Simulation summary

Compound & Symmetry & Case & Theory & Bulk modulus [GPa] & observed \\
\hline
orthorhombic ordered PbS$_{0.25}$Se$_{0.75}$ & Cmmm, no. 65 & - & PET-OMat-S (machine-learned potential) & 46 & - \\
cubic CsF$_3$Mg & Pm-3m, no. 221 & initial space group I4/mcm & AFQMC & 73 & - \\
monoclinic Bi$_4$La$_2$ScY & P2/m, no. 10 & - & r²SCAN+rVV10 & 57 & - \\
orthorhombic BaV$_2$O$_6$·H$_2$O & P2$_1$2$_1$2$_1$, no. 19 & - & rev-vdW-DF2 & 35 & - \\
trigonal Cu$_2$Ga$_2$MgSc & P-3m1, no. 164 & - & r2SCAN & 84 & - \\
tetragonal Cr$_4$Hf$_4$Si$_7$ & I4/mmm, no. 139 & - & r2SCAN & 143 & - \\
Ti2VAu & P42/mmc & - & PET-OMat-S (machine-learned potential) & 147 & - \\
tetragonal Ag$_3$La$_4$Zn & P4/mmm, no. 123 & - & r2SCAN & 53 & - \\
RbPtO6I & P312 & - & MACE-MPA-0 (machine-learned potential) & 44 & - \\
In4BAsP2Sb2 & Cm & - & PET-MAD-S 1.6+D3(BJ) (machine-learned potential) & 63 & - \\
trigonal LiO$_9$Sr$_6$Y$_2$ & P-31m, no. 162 & - & r2SCAN & 100 & - \\
tetragonal Co$_2$P & I4/mmm, no. 139 & - & PBEsol & 248 & - \\
monoclinic Al$_2$CaO$_4$ & P2$_1$/c, no. 14 & - & r2SCAN & 90 & - \\
cubic La$_2$O$_7$Zr$_2$ & Fd-3m, no. 227 & - & PET-MAD, Reuss's bound at 300 K, on a structure that the potential relaxed and DFT didn't & 149 & bulk modulus 171 GPa (pyrochlore, 298 K, value for fully dense material, ultrasonic pulse-echo) \\
Pt3CuGa & C2/c & - & r2SCAN & 216 & - \\
TiSn3SSe7 & P3m1 & - & rVV10 & 35 & - \\